First-principles data

- Ta2W3Mo2 [#166]: r²SCAN energy above the hull (EAH) 12 meV/atom, cohesive energy 7.43 eV per atom, density of states at the Fermi level 0.39 per eV per atom, unenhanced Sommerfeld coefficient γ 6.44 mJ/(mol K²), theoretical density 16.08 g/cm³, formation energy per atom including spin-orbit coupling -0.128 eV per atom
- Y2Ni5Zn5 [#47]: r²SCAN energy above the hull (EAH) 36 meV/atom, cohesive energy 3.60 eV per atom, density of states at the Fermi level 0.54 per eV per atom, unenhanced Sommerfeld coefficient γ 15.1 mJ/(mol K²), theoretical density 7.51 g/cm³
- Ce3TcI3 [#11]: r²SCAN+rVV10 energy above the hull (EAH) 0.0 meV/atom, cohesive energy 4.48 eV per atom, density of states at the Fermi level 0.70 per eV per atom, unenhanced Sommerfeld coefficient γ 11.48 mJ/(mol K²), theoretical density 6.09 g/cm³, formation energy per atom including spin-orbit coupling -1.029 eV per atom
- Li2BaMg2Si2 [R-3m]: r²SCAN energy above the hull (EAH) 0.0 meV/atom, cohesive energy 2.93 eV per atom, density of states at the Fermi level 0.06 per eV per atom, unenhanced Sommerfeld coefficient γ 0.98 mJ/(mol K²), theoretical density 2.70 g/cm³
- Y6SiTe5 [#12]: r²SCAN+rVV10 energy above the hull (EAH) 0.0 meV/atom, cohesive energy 5.15 eV per atom, density of states at the Fermi level 0.48 per eV per atom, unenhanced Sommerfeld coefficient γ 13.6 mJ/(mol K²), theoretical density 5.83 g/cm³, formation energy per atom including spin-orbit coupling -1.531 eV per atom
- NiIr4 [I4/m]: r²SCAN energy above the hull (EAH) 17 meV/atom, cohesive energy 6.62 eV per atom, density of states at the Fermi level 1.01 per eV per atom, unenhanced Sommerfeld coefficient γ 11.95 mJ/(mol K²), theoretical density 20.23 g/cm³, formation energy per atom including spin-orbit coupling -0.001 eV per atom
- ZrNiRuIn [#216]: r²SCAN energy above the hull (EAH) 80 meV/atom, cohesive energy 5.16 eV per atom, density of states at the Fermi level 0.59 per eV per atom, unenhanced Sommerfeld coefficient γ 5.60 mJ/(mol K²), theoretical density 9.32 g/cm³
- Li2Y2Ge3 [#63]: r²SCAN energy above the hull (EAH) 0.0 meV/atom, cohesive energy 4.05 eV per atom, density of states at the Fermi level 0.20 per eV per atom, unenhanced Sommerfeld coefficient γ 3.36 mJ/(mol K²), theoretical density 5.08 g/cm³
- Ba2Pt3AuGa4 [#115]: r²SCAN energy above the hull (EAH) 42 meV/atom, cohesive energy 4.40 eV per atom, density of states at the Fermi level 0.53 per eV per atom, unenhanced Sommerfeld coefficient γ 12.5 mJ/(mol K²), theoretical density 10.34 g/cm³, formation energy per atom including spin-orbit coupling -0.788 eV per atom
- Mg7Al [#139]: r²SCAN energy above the hull (EAH) 23 meV/atom, cohesive energy 1.93 eV per atom, density of states at the Fermi level 0.36 per eV per atom, unenhanced Sommerfeld coefficient γ 6.80 mJ/(mol K²), theoretical density 1.89 g/cm³
- Ca3PdAg [P21/c]: r²SCAN energy above the hull (EAH) 36 meV/atom, cohesive energy 3.06 eV per atom, density of states at the Fermi level 0.54 per eV per atom, unenhanced Sommerfeld coefficient γ 6.40 mJ/(mol K²), theoretical density 3.95 g/cm³
- Mn2NiPtSb2 [#160]: r²SCAN energy above the hull (EAH) 11 meV/atom, cohesive energy 4.13 eV per atom, density of states at the Fermi level 0.31 per eV per atom, unenhanced Sommerfeld coefficient γ 4.38 mJ/(mol K²), theoretical density 9.08 g/cm³, formation energy per atom including spin-orbit coupling -0.472 eV per atom
- Cu3Au4Zn2 [#12]: r²SCAN energy above the hull (EAH) 3 meV/atom, cohesive energy 3.28 eV per atom, density of states at the Fermi level 0.24 per eV per atom, unenhanced Sommerfeld coefficient γ 5.13 mJ/(mol K²), theoretical density 13.95 g/cm³, formation energy per atom including spin-orbit coupling -0.146 eV per atom
- LaY2Au3 [#123]: r²SCAN energy above the hull (EAH) 52 meV/atom, cohesive energy 4.63 eV per atom, density of states at the Fermi level 0.64 per eV per atom, unenhanced Sommerfeld coefficient γ 9.12 mJ/(mol K²), theoretical density 10.38 g/cm³, formation energy per atom including spin-orbit coupling -0.912 eV per atom
- Sc4TiRh5 [#123]: r²SCAN energy above the hull (EAH) 13 meV/atom, cohesive energy 5.81 eV per atom, density of states at the Fermi level 0.55 per eV per atom, unenhanced Sommerfeld coefficient γ 12.9 mJ/(mol K²), theoretical density 7.61 g/cm³
- MgTiAu4 [#65]: r²SCAN energy above the hull (EAH) 0.0 meV/atom, cohesive energy 3.86 eV per atom, density of states at the Fermi level 0.36 per eV per atom, unenhanced Sommerfeld coefficient γ 5.04 mJ/(mol K²), theoretical density 13.98 g/cm³, formation energy per atom including spin-orbit coupling -0.534 eV per atom
- Rh2IrPt [Pmmm]: r²SCAN energy above the hull (EAH) 19 meV/atom, cohesive energy 5.95 eV per atom, density of states at the Fermi level 1.12 per eV per atom, unenhanced Sommerfeld coefficient γ 10.56 mJ/(mol K²), theoretical density 17.33 g/cm³, formation energy per atom including spin-orbit coupling -0.039 eV per atom
- ZrBeSi [#194]: r²SCAN energy above the hull (EAH) 0.0 meV/atom, cohesive energy 5.50 eV per atom, density of states at the Fermi level 0.14 per eV per atom, unenhanced Sommerfeld coefficient γ 0.96 mJ/(mol K²), theoretical density 4.89 g/cm³; vs measured: density = 4.95 g/cm³ (filled NiAs type, X-ray diffraction)
- Y6Sb3TeSe2 [#12]: r²SCAN+rVV10 energy above the hull (EAH) 21 meV/atom, cohesive energy 5.18 eV per atom, density of states at the Fermi level 0.36 per eV per atom, unenhanced Sommerfeld coefficient γ 10.2 mJ/(mol K²), theoretical density 5.96 g/cm³, formation energy per atom including spin-orbit coupling -1.651 eV per atom
- Ca2MgGa4Al3 [#115]: r²SCAN energy above the hull (EAH) 35 meV/atom, cohesive energy 3.18 eV per atom, density of states at the Fermi level 0.19 per eV per atom, unenhanced Sommerfeld coefficient γ 4.6 mJ/(mol K²), theoretical density 3.74 g/cm³
- TbAsSe [#62]: r²SCAN energy above the hull (EAH) 0.0 meV/atom, density of states at the Fermi level 0.005 per eV per atom, unenhanced Sommerfeld coefficient γ 0.033 mJ/(mol K²), theoretical density 7.69 g/cm³
- Ca2Pd3Ga [#166]: r²SCAN energy above the hull (EAH) 0.0 meV/atom, cohesive energy 4.03 eV per atom, density of states at the Fermi level 0.42 per eV per atom, unenhanced Sommerfeld coefficient γ 5.88 mJ/(mol K²), theoretical density 6.93 g/cm³
- YNi12B6 [R-3m]: r²SCAN energy above the hull (EAH) 0.0 meV/atom, cohesive energy 5.51 eV per atom, density of states at the Fermi level 0.47 per eV per atom, unenhanced Sommerfeld coefficient γ 20.9 mJ/(mol K²), theoretical density 7.61 g/cm³
- V2Rh2Pd [P4/mbm]: r²SCAN energy above the hull (EAH) 104 meV/atom, cohesive energy 5.16 eV per atom, density of states at the Fermi level 0.71 per eV per atom, unenhanced Sommerfeld coefficient γ 8.35 mJ/(mol K²), theoretical density 9.69 g/cm³
- La2MgPd4Ge3 [#115]: r²SCAN energy above the hull (EAH) 33 meV/atom, cohesive energy 4.63 eV per atom, density of states at the Fermi level 0.45 per eV per atom, unenhanced Sommerfeld coefficient γ 10.6 mJ/(mol K²), theoretical density 7.95 g/cm³
- ScCr2Te4 [#12]: r²SCAN+rVV10 energy above the hull (EAH) 31 meV/atom, cohesive energy 3.87 eV per atom, density of states at the Fermi level 0.36 per eV per atom, unenhanced Sommerfeld coefficient γ 5.95 mJ/(mol K²), theoretical density 5.96 g/cm³, formation energy per atom including spin-orbit coupling -0.761 eV per atom
- ordered Zr0.25Ti0.75Pd3 [#123]: r²SCAN energy above the hull (EAH) 14 meV/atom, cohesive energy 5.00 eV per atom, density of states at the Fermi level 0.30 per eV per atom, unenhanced Sommerfeld coefficient γ 2.84 mJ/(mol K²), theoretical density 10.42 g/cm³
- HfNbSn4 [I4/mcm]: r²SCAN energy above the hull (EAH) 61 meV/atom, cohesive energy 4.44 eV per atom, density of states at the Fermi level 0.59 per eV per atom, unenhanced Sommerfeld coefficient γ 8.28 mJ/(mol K²), theoretical density 8.73 g/cm³, formation energy per atom including spin-orbit coupling -0.136 eV per atom
- La3Pt6Ga2 [#229]: r²SCAN energy above the hull (EAH) 88 meV/atom, cohesive energy 5.73 eV per atom, density of states at the Fermi level 0.51 per eV per atom, unenhanced Sommerfeld coefficient γ 13.1 mJ/(mol K²), theoretical density 12.59 g/cm³, formation energy per atom including spin-orbit coupling -1.015 eV per atom
- V5Fe6Al [#71]: r²SCAN energy above the hull (EAH) 71 meV/atom, cohesive energy 4.68 eV per atom, density of states at the Fermi level 0.90 per eV per atom, unenhanced Sommerfeld coefficient γ 25.4 mJ/(mol K²), theoretical density 6.81 g/cm³
- CuAg2Zn5 [#139]: r²SCAN energy above the hull (EAH) 34 meV/atom, cohesive energy 2.17 eV per atom, density of states at the Fermi level 0.21 per eV per atom, unenhanced Sommerfeld coefficient γ 4.00 mJ/(mol K²), theoretical density 8.77 g/cm³
- CuAgZn6 [#25]: r²SCAN energy above the hull (EAH) 12 meV/atom, cohesive energy 2.00 eV per atom, density of states at the Fermi level 0.21 per eV per atom, unenhanced Sommerfeld coefficient γ 3.92 mJ/(mol K²), theoretical density 8.37 g/cm³